When the protactinium zinc silicide Pa2ZnSi3 (P-6m2) is calculated with r2SCAN, the plasma frequency is 2.74 eV, the rms Fermi velocity is 2.38 ×10⁵ m/s, the resistivity times mean free path is 17.0 ×10⁻¹⁶ Ω m², the lowest plasma frequency is 2.20 eV, the highest plasma frequency is 2.97 eV and the resistivity times mean free path along best axis is 14.8 ×10⁻¹⁶ Ω m².
When PbNaClF2 (Cmcm) is calculated with r2SCAN shifted to the HSE06 gap, the refractive index at long wavelengths is 1.79, the electronic permittivity is 3.20, the refractive index at 589 nm is 1.83, the birefringence at long wavelengths is 0.047, the birefringence at 589 nm is 0.055 and the Abbe number is 30.
We ran r2SCAN+U shifted to the HSE06 gap on FeTaO4 (Cmmm) and found that its refractive index at long wavelengths is 2.26, its electronic permittivity is 5.12, its refractive index at 589 nm is 2.36, its birefringence at long wavelengths is 0.204, its birefringence at 589 nm is 0.227 and its Abbe number is 17.
We ran r2SCAN on a neutral C vacancy in V2C (P-3m1) and found that its change of the net moment by a vacancy is 0.00 μB.
We ran PBEsol on ordered Sn0.6Si0.3Ge0.1 (R3m) (-1% strain applied along the [11-20] axis) and found that its lowest optical phonon at the zone centre (negative if imaginary) is 29.02 cm⁻¹.
When the iron scandium ruthenium oxide FeScRuO5 (P2_1/c) is calculated with r2SCAN+U, the net moment is 0.00 μB per atom.
When a (100)-oriented surface of zinc beryllium selenide ZnBeSe2 (P-4m2) (top layer ZnSe, then BeSe, from the bulk band edges) is calculated with r2SCAN, the surface electron affinity is 2.83 eV.
When the strontium silver fluoride SrAgF4 (I4/mcm) is calculated with r2SCAN, the net moment is 0.00 μB per atom.